Within HSE06 (on a learned potential's structures, which DFT didn't relax again where its forces were small, with any size correction from that potential's own relaxations, and in HSE06's lattice), NaGaSi2O6 [C2/c] is found to have an energy barrier for interstitial hydrogen migration in three dimensions with the HSE06 hybrid functional of 1.111 eV.